1. ordered Hg0.25Cd0.75Se (100) surface (space group #215), terminated by Hg (out of HgCd) over 2 Se, from the bulk band edges: r2SCAN+rVV10 surface ionization energy 5.69 eV
2. AgBSe2, neutral Se-site vacancy (4-fold site) in a sheet, 32-atom cell: LDA (remark: doubtful) ionization potential 5.44 eV
3. beta-tin(II) diphosphate (010) surface, terminated by a half-occupied layer of O over Sn, from the bulk band edges: r2SCAN surface ionization energy 7.11 eV
4. BiSrO2Br (110) surface (space group #11), 10.8 Å film: HSEsol surface ionization energy 6.70 eV
5. La3VO5(OH)3 (space group P21/m), (12-1) surface, ending in H (out of VOH) over O, H, O2H, O, VO (out of VOH) and La, from the bulk band edges: r2SCAN+U surface ionization energy 3.73 eV
6. Li3NbO4 (trilithium niobate) (space group #13), (011) face, terminated by Li2O over O, from the bulk band edges: r2SCAN surface ionization energy 6.61 eV
7. InMg2PN4 (110) surface (space group #31), terminated by In over N, from the bulk band edges: HSE06 surface ionization energy 4.90 eV
8. MoLuO4Br (001) surface (space group #2), terminated by O over Br and Mo, from the bulk band edges: HSE06 surface ionization energy 8.83 eV
9. AgCuHgSiS4 (space group I-4), (101) surface, ending in half a plane of Hg over S, from the bulk band edges: HSE06 surface ionization energy 5.92 eV
10. Cd4Te3S (space group Pmm2), (001) surface, ending in half a plane of Cd over TeS, from the bulk band edges: HSE06 surface ionization energy 5.52 eV
11. GaTeCl (010) surface (space group #58): r2SCAN+rVV10 surface ionization energy 6.78 eV
12. AlRbSbH (11-20) surface (space group #160), 13.1 Å film: r2SCAN surface ionization energy 3.84 eV
13. ordered GaAs0.6Sb0.4 (100) surface (space group #119), 8.3 Å film: r2SCAN surface ionization energy 4.85 eV
14. MgK2GeSe4 (100) surface (space group #121), 11.9 Å film: WC surface ionization energy 5.66 eV
15. ordered InAs0.5P0.5 (100) surface (space group #115), terminated by InAs over InP, from the bulk band edges: HSE06 surface ionization energy 5.35 eV
16. Sn4Be5Cu4Li6SiS20 (100) surface (space group #82): r2SCAN surface ionization energy 5.57 eV
17. dehydrated dioptase (copper(II) metasilicate), (10-11) face: r2SCAN+U+rVV10 surface ionization energy 6.97 eV
18. GdAlO3 (space group Imma), (110) surface, ending in half a plane of GdO over O, from the bulk band edges: r2SCAN surface ionization energy 6.52 eV
19. Ca2CrNbO6 (calcium chromium niobium oxide) (space group #14), (001) face, terminated by Ca2O2 over 2 O, from the bulk band edges: r2SCAN+U surface ionization energy 3.70 eV
20. hexagonal GaInO3 (10-11) surface, terminated by a half-occupied layer of In over 2 O, from the bulk band edges: HSE06 surface ionization energy 6.86 eV
21. SnCdCu2Se2S2 (100) surface (space group #42), terminated by Cu2Se2 over CdSnS2, from the bulk band edges: r2SCAN surface ionization energy 5.60 eV
22. CaLu2O4 (space group Pnma), (001) surface: r2SCAN surface ionization energy 5.60 eV
23. CaAuBiSe3 (space group P21/m), (001) surface, 9.5 Å film: PBEsol surface ionization energy 5.17 eV
24. AgIn5Te8 (silver indium telluride) (space group #111), (001) face, terminated by a half-occupied layer of Ag over 2 Te, from the bulk band edges: HSE06 surface ionization energy 5.47 eV
25. In3AsS3 (010) surface (space group #8), 10.1 Å film: r2SCAN surface ionization energy 5.86 eV
26. Ga2S3 (gallium sesquisulfide) (space group #166), (0001) face, terminated by S over Ga, from the bulk band edges: r2SCAN+rVV10 surface ionization energy 6.74 eV
27. Nd3Au3Bi4 (space group I-43d), (211) surface, ending in Au over Bi, from the bulk band edges: HSE06 (remark: 4f levels left out) surface ionization energy 4.80 eV
28. InGeTe3 (space group R-3), (10-17) surface, ending in Te over Te (out of GeTe), Ge (out of GeTe), In, Te and Te, from the bulk band edges: r2SCAN+rVV10 surface ionization energy 5.48 eV
29. BaVN2 (space group Cmce), (021) surface, ending in Ba over N, from the bulk band edges: HSE06 surface ionization energy 2.71 eV
30. Pb9O4Br10 (100) surface (space group #85), terminated by Br over Br and Pb, from the bulk band edges: HSE06 surface ionization energy 6.70 eV
31. chalcopyrite Ga0.5Al0.5As (101) surface, terminated by a half-occupied layer of As over Ga, As and Al, from the bulk band edges: HSE06 surface ionization energy 5.33 eV
32. Sr2Sn intermetallic (space group #62), (101) face, terminated by Sr over Sn, from the bulk band edges: HSE06 surface ionization energy 3.07 eV